orthorhombic CsCdGaF₆ (Imma); r2SCAN; effective mass of electrons 0.53 mₑ
cubic La₆Al₂O (Fm-3m), -0.75% axial strain in the [110] direction; PBEsol (remark: without LO-TO splitting); maximum zone-center phonon frequency (no LO-TO splitting) 283 cm-1
tetragonal Sr₅SbP₂ (I4/mcm), 121Sb Mössbauer spectrum; r²SCAN+rVV10; chemical isomer shift of antimony with respect to InSb 1.40 mm/s; electric quadrupole interaction parameter eQV_zz for antimony 1.12 mm/s; EFG Vzz (Sb) -2.56 ×10²¹ V/m²; asymmetry parameter of the electric field gradient at Sb 0.00
monoclinic Ba₆AgN₂ (C2/m); r²SCAN+rVV10; stiffness matrix element C44 11.5 GPa; stiffness matrix element C55 7.4 GPa; stiffness matrix element C66 11.7 GPa; stiffness matrix element C15 -3.6 GPa; stiffness matrix element C25 -4.7 GPa; stiffness matrix element C35 -5.2 GPa
orthorhombic Cs₃Bi₅Cu₂S₁₀ (Pnnm); r²SCAN+rVV10; K0 35 GPa
monoclinic Ca₂PbCdCl₈ (P2/m); r²SCAN+rVV10 shifted to the HSE06 gap; real part of the refractive index at 589 nm with the electric field 41° off the a axis 1.83; refractive index at 589 nm at 41° to the c axis 1.85; n (E ∥ b, λ = 589 nm) 1.89
NbAt2Cl2 (Immm); r²SCAN+rVV10; energy above hull (E_hull) 0.0 meV per atom; calculated density 6.21 g/cm³; formation energy E_f calculated with spin–orbit coupling (SOC) -0.941 eV/atom
orthorhombic Nb₅Ru₆Pd (Immm); r2SCAN; ωp 2.47 eV; Fermi velocity vF (rms) 2.17 ×10⁵ m/s; electrical resistivity times electron MFP 20.2 ×10⁻¹⁶ Ω m²; ħω_p,min 2.30 eV; ħω_p (max) 2.76 eV; product of resistivity and electron mean free path along the most favourable axis 17.2 ×10⁻¹⁶ Ω m²
KCu2TeCl8 (P-1); r²SCAN+rVV10; net spin moment 0.00 μ_B/atom
monoclinic C₈H₄ClN₂OTl (P2₁/c); r²SCAN+rVV10; avg. Bader charge (Tl) 0.78 e; avg. Bader charge (C) 0.21 e; avg. Bader charge (O) -0.71 e; avg. Bader charge (N) -0.90 e; avg. Bader charge (H) 0.07 e; avg. Bader charge (Cl) -0.25 e
monoclinic Sr₆Bi₂SbI₃ (C2/m), 121Sb Mössbauer spectrum; r²SCAN+rVV10; chemical isomer shift of antimony with respect to InSb 1.53 mm/s; electric quadrupole interaction parameter eQV_zz for antimony -2.50 mm/s; EFG Vzz (Sb) 5.70 ×10²¹ V/m²; asymmetry parameter of the electric field gradient at Sb 0.00
film of P4/mmm TiAlN₂(001) [rock salt (100)] on Pnnm OsP₂(101); r²SCAN+rVV10 (remark: this method failed a lab check: work of separation); work of interfacial separation 2.75 J m-2
PtTe₂–ML GaSe interface; r²SCAN+rVV10 with HSE06 band edges (remark: this method failed a lab check: a barrier's change between two contacts, against spectra); barrier height ΦBn 0.998 eV; barrier height ΦBp 1.99 eV
FrK2CoO2 (I4/mmm); r2SCAN; EFG Vzz (Co) 4.85 ×10²¹ V/m²; asymmetry parameter of the electric field gradient at Co 0.00; magnitude of e²qQ/h at the Co site 49.3 MHz; position of the highest-frequency peak in the cobalt NQR spectrum 10.6 MHz; EFG Vzz (O) 0.56 ×10²¹ V/m²; asymmetry parameter of the electric field gradient at O 0.04
Fd-3m ZnAl2O4(100) on Fm-3m MgS(100); r²SCAN+rVV10 with HSE06 band edges; VBO (ZnAl₂O₄ relative to MgS) -1.91 eV
Ruddlesden-Popper Ba₂PbO₄ (I4/mmm), electrons; HSE06 + SOC; largest ratio of power factor to scattering time at 300 K 2.6 ×10¹⁰ W/(m K² s); largest ratio of power factor to scattering time at 600 K 7.3 ×10¹⁰ W/(m K² s); largest ratio of power factor to scattering time at 900 K 14 ×10¹⁰ W/(m K² s)
monoclinic K₃Dy₂YTe₆ (C2/m); HSE06 (remark: 4f levels left out); calculated Eg^dir 2.62 eV; calculated band gap including spin-orbit coupling 1.63 eV; calculated smallest direct gap including spin–orbit coupling (SOC) 2.49 eV
Cs2SnO12H6 (P-3); r²SCAN+rVV10; stiffness matrix element C15 2.3 GPa
monoclinic K₃Rh₂IrSe₆ (C2/m); r2SCAN; 4p-projected electron count per Se site in the occupied bands 4.6; selenium 4p band centre (filled states only, valence band top at zero) -3.13 eV
triclinic C₁₆H₁₅N₃OS (P-1); r²SCAN+rVV10; magnitude of e²qQ/h at the S site 37.3 MHz; position of the highest-frequency peak in the sulfur NQR spectrum 19.2 MHz
monoclinic NaCrNpO₆ (C2/c); r²SCAN shifted to the HSE06 gap; zero-frequency electronic refractive index 2.22; electronic part of the relative permittivity (εel) 4.95; real refractive index (589 nm) 2.38; Δn (long-wavelength limit) 0.451; birefringence Δn at 589 nm 0.586; lowest photon energy with direct absorption coefficient α_dir ≥ 1 μm⁻¹ 2.39 eV
Ti2RhPdGa2 (P-6m2); r2SCAN; density of states at the Fermi energy 0.49 per eV per atom
Ir4GaGe4 (P-4c2); r2SCAN; net spin moment 0.00 μ_B/atom
rhombohedral NaBiSeS (R3m); r²SCAN+rVV10; K0 44 GPa